## lead zirconate titanate 50/50 (Pb$_{2}$ZrTiO$_{6}$) (Pmm2)
SevenNet-0 (machine-learned potential) results
cell volume: 145.0 Å³
number of atoms in the cell: 10

## Zr4N (Pm-3m)
WC results
unit-cell volume (Z = 1): 91.75 Å³

## PbThAs$_{2}$O$_{8}$ (C2/m)
r²SCAN results
unit cell volume: 394.1 Å³
number of formula units Z: 2

## MoIr3Si5 (P3m1)
PET-OMat-S (machine-learned potential) results
unit cell volume: 144.1 Å³
number of formula units Z: 1

## OsSbTe (P2$_{1}$/c)
r2SCAN+rVV10 results
cell volume V (12 atoms): 266.9 Å³
volume per atom: 22.24 Å³

## Si2As2O (Cmc21)
LDA results
unit cell volume: 379.9 Å³
number of formula units Z: 4

## Cu$_{2}$Pt (P$\bar{3}$m1)
vdW-DF-C09 results
cell volume (Z = 1): 38.59 Å³

## Al$_{2}$Co$_{5}$Te$_{3}$ (P$\bar{3}$m1)
r2SCAN+rVV10 results
unit cell volume (Z = 8): 1325 Å³
volume per atom: 16.56 Å³